First-principles data

At the PET-OMAD-S (machine-learned potential) level, Zr3HfC (No. 221) shows a cell volume V (5 atoms) of 94.76 Å³.